Computed values

LaIrSn2 (Immm) by r2SCAN -> colour CIELAB (L*) 72, colour CIELAB (a*) -1, colour CIELAB (b*) 1, colour CIELAB (C*) 1
Ta3Al3C (tantalum aluminum carbide) (Fd-3m, #227) by r2SCAN -> colour CIELAB (L*) 76, colour CIELAB (a*) 1, colour CIELAB (b*) 2, colour CIELAB (C*) 3